orthorhombic AgBiSCl<sub>2</sub> (Cmcm, #63), interstitial hydrogen
functional: r²SCAN with HSE06 band edges
unpaired electrons (charge +1): 0.00
unpaired electrons (charge 0): 1
unpaired electrons (charge -1): 0.00

CaLaSe2 (P4/mmm)
functional: PBEsol
computed band gap: 0.00 eV

Cd2Zn3SSe4 (R3m), -3% biaxial strain in the (11-20) plane
functional: HSE06
lowest optical phonon at the zone centre (negative if imaginary): 27.34 cm⁻¹

WNiPt6 (I4/mmm)
functional: r2SCAN
mean interband ε2 from 800 to 2500 nm: 75